Computed values

formula & space group & method & mean interband ε2 from 800 to 2500 nm \\
\hline
V$_{2}$PdSe$_{2}$S$_{4}$ & C2/m & r2SCAN+rVV10 & 11 \\
ZrRhSi3 & Cmmm & r²SCAN & 28 \\